Calculated properties

Formula	Symmetry	Method	Result
monoclinic C5N5S3Cl	P2_1/c, No. 14	r2SCAN+rVV10	nearest-neighbour C–N distance 1.16 angstrom; nearest-neighbour N–S distance 1.63 angstrom; nearest-neighbour C–Cl distance 1.71 angstrom; nearest-neighbour C–S distance 1.72 angstrom
monoclinic KCoAlCl6	C2, No. 5	r2SCAN+U+rVV10	volume per atom 25 Å³/atom
Rb3(SeH)Se	P21/c	r2SCAN+rVV10	total magnetic moment per atom 0.0 μ_B/atom
BiAsSe3	R3m	HSE06 with spin–orbit coupling	Seebeck coefficient along a at zero doping and T = 300 K -287 μV/K; Seebeck coefficient along a at zero doping and T = 600 K -163 μV/K; Seebeck coefficient along a at zero doping and T = 900 K -124 μV/K; thermoelectric power of the undoped crystal parallel to the c axis at 600 K 139 μV/K; thermoelectric power of the undoped crystal parallel to the c axis at 900 K 170 μV/K